Computed values

When Sr$_{2}$AgAl (space group Fm$\bar{3}$m, no. 225) is calculated with r²SCAN, the e-ph coupling constant is 0.467 and the conduction-electron mean free path at 300 K is 4.447 nm.
When TaNiB (space group Cmcm, no. 63) is calculated with PBEsol, the e-ph coupling constant is 0.248 and the conduction-electron mean free path at 300 K is 9.364 nm.
We ran r²SCAN on HfTi2AlC4 (space group Pmmm) and found that its e-ph coupling constant is 0.417 and its conduction-electron mean free path at 300 K is 6.902 nm.
When NbMoAl (space group Imma, no. 74) is calculated with r²SCAN, the e-ph coupling constant is 0.640 and the conduction-electron mean free path at 300 K is 3.389 nm.
When Cu$_{7}$Ge (space group Fm$\bar{3}$m, no. 225) is calculated with r²SCAN, the e-ph coupling constant is 0.207 and the conduction-electron mean free path at 300 K is 19.50 nm.
We ran r²SCAN on WVSiGe$_{3}$ (space group Cm, no. 8) and found that its e-ph coupling constant is 0.230 and its conduction-electron mean free path at 300 K is 9.279 nm.